Calculated properties

According to r²SCAN, the lanthanum yttrium lutetium oxide La3Y2LuO9 (P3m1) (remark: doubtful: the result may have an error that comes from the set-up or the analysis) has a longest distance from Y to its first shell of neighbours of 2.562 Å.